crystal  symmetry  method  average plasma frequency ωp [eV]
orthorhombic ThRu₂Al₁₀  Cmcm, no. 63  r²SCAN, from the Fermi surface  2.18
tetragonal TaAu₃  I4/mmm, no. 139  r²SCAN+rVV10, from the Fermi surface  4.42